Calculated properties

- Na3Y2NpS6 (C2/m): r²SCAN volume 23 Å³/atom